r²SCAN+U+rVV10 run on VCs₂I₆ in R-3m finished: unit cell volume (hexagonal axes) = 1096 Å³, number of formula units Z = 3
PET-OMat-S (machine-learned potential) run on AgSb3 in P4/mmm finished: unit cell volume (4 atoms) = 101.7 Å³
DFT-PBEsol run on Sn₂Cu₃Ag₃ in Pm finished: unit cell volume = 128.7 Å³, number of formula units Z = 1
DFT (r2SCAN) run on Ta₇C in C2/m finished: unit cell volume = 1585 Å³, number of atoms in the cell = 96, volume per atom = 16.51 Å³
DFT-PBE run on rock salt ZrC finished: unit cell volume (Z = 4) = 104.3 Å³
GAM run on PuSi in Fm-3m (remark: not the ground state) finished: unit cell volume (Z = 4) = 203.8 Å³
PET-MAD-S 1.6 (machine-learned potential) run on Cu₂AgLi₂ in I4/mmm finished: unit cell volume = 133.6 Å³, number of formula units Z = 2
DFT (LDA) run on Al₂CS in R3m finished: unit cell volume (hexagonal axes, 12 atoms) = 183.3 Å³, volume per atom = 15.27 Å³
PET-OMat-S (machine-learned potential) run on Tl₃AsSe₃ in R3m finished: unit cell volume (hexagonal axes, 21 atoms) = 658.6 Å³
DFT (r2SCAN) run on NbO₂ in C2/m finished: unit cell volume (Z = 8) = 324.8 Å³
AM05 run on WS2 in P21/c finished: unit cell volume = 200.4 Å³, number of formula units Z = 4
DFT (r2SCAN) run on Zn₁₆Mg₅Li₄Se₂₁Cl₄ in I-4m2 finished: unit cell volume = 2332 Å³, number of atoms in the cell = 100
r²SCAN+rVV10 run on PdNiPt₈La₂ in P6₃/mmc finished: unit cell volume (Z = 2) = 431.4 Å³
DFT-PBEsol run on epsilon-Fe₃N finished: unit cell volume (8 atoms) = 76.86 Å³, volume per atom = 9.608 Å³
DFT-PBEsol run on Al₅Ir in P4/mmm finished: unit cell volume = 92.80 Å³, number of formula units Z = 1
r²SCAN+rVV10 run on Ce(NH3)6(BH4)3 in P21212 finished: unit cell volume = 629.6 Å³, number of formula units Z = 2
DFT-PBEsol run on FeNi in R-3m finished: unit cell volume (hexagonal axes) = 64.63 Å³, number of formula units Z = 3
DFT (r2SCAN) run on InLaTe₂ in R3m finished: unit cell volume (hexagonal axes) = 458.2 Å³, number of atoms in the cell = 12, volume per atom = 38.18 Å³
MACE-MPA-0 (machine-learned potential) run on Ni₂YLa₂ in Cmmm finished: unit cell volume = 251.1 Å³, number of formula units Z = 2
DFT (r2SCAN) run on NiTi₂B₂ in P4/mbm finished: unit cell volume = 103.4 Å³, number of formula units Z = 2, volume per atom = 10.34 Å³
PET-OMat-S (machine-learned potential) run on Cr₂MoNbC₂ in P4mm finished: unit cell volume = 68.26 Å³, number of formula units Z = 1
r²SCAN+rVV10 run on GaSb in R-3m finished: unit cell volume (hexagonal axes) = 341.6 Å³, number of formula units Z = 6
r²SCAN+rVV10 run on AuSrBa in I4mm finished: unit cell volume (6 atoms) = 226.3 Å³
HISS run on CdMgBe₂Se₄ in I-4 finished: unit cell volume = 343.8 Å³, number of atoms in the cell = 16
DFT (LDA) run on ZnLi₄N₂ in R-3m finished: unit cell volume (hexagonal axes) = 205.0 Å³, number of formula units Z = 3, volume per atom = 9.761 Å³
r²SCAN+rVV10 run on Li5AsTe in P63/mmc finished: unit cell volume = 261.9 Å³, number of formula units Z = 2, volume per atom = 18.71 Å³
DFT-PBEsol run on Pd₄PtIrGe₈ in P-1 finished: unit cell volume (Z = 1) = 232.3 Å³
DFT (r2SCAN) run on Na2AuGa in P63/mmc finished: unit cell volume (Z = 2) = 175.6 Å³, volume per atom = 21.95 Å³
DFT-PBEsol run on GaAlIn₂O₆ in R3 finished: unit cell volume (hexagonal axes) = 318.7 Å³, number of formula units Z = 3
DFT (r2SCAN) run on B1 InN finished: unit cell volume (Z = 4) = 100.9 Å³
DFT-PBEsol run on TiSnPb₂O₆ in P4/mmm finished: unit cell volume (10 atoms) = 127.9 Å³
TM run on CuLaTe₂ in P-42₁m finished: unit cell volume (8 atoms) = 251.0 Å³